Calculated properties

| Compound | Space group | System | Functional | ΔV_rel(P_i) [Å3] | Total magnetic moment of the cell with one extra P atom relative to the pristine cell [μB] |
|---|---|---|---|---|---|
| orthorhombic Ti₂S | Pnnm | P in an interstitial position (Pᵢ) | r²SCAN | 21.9 | 0.55 |